{"formula": "Ca₃P₃STe₂Y₃", "sg": "Cm", "xc": "DFT (LDA)", "unit cell volume (24 atoms) [Å³]": 585.4}
{"formula": "GeO₆Ti₂", "sg": "C2", "xc": "MACE-MPA-0+D3(BJ) (machine-learned potential)", "volume of the conventional unit cell [Å³]": 298.4, "number of atoms in the cell": 18}